The (11-20) surface of ordered Rb$_{0.5}$K$_{2.5}$P [P3m1] (d$_{slab}$ = 5.7 Å) was studied in HISS (remark: doubtful: it includes the strain energy of another functional's geometry), where its surface energy equals 0.16 J/m². Within r2SCAN, the (100) surface of Ag$_{2}$CdGeS$_{4}$ [Pna2$_{1}$] (terminated by AgCdS$_{2}$ over GeS) is found to have a surface energy of 0.28 J/m².